r2SCAN+D3(BJ) gives CO2 in Pbcn (at 1 GPa) a mean electron mass of 0.72 electron masses.

r2SCAN+rVV10 gives the cesium iron sulfide CsFe2S3 in Cmcm, no. 63 a mean electron mass of 17.00 electron masses.

r2SCAN+U gives the cobalt manganese chromium oxide Co3Mn2Cr3O16 in Cm, no. 8 a mean electron mass of 3.20 electron masses.

PBEsol+D3(BJ) gives the silver copper aluminum selenide AgCuAl2Se4 in Amm2, no. 38 a mean electron mass of 0.12 electron masses.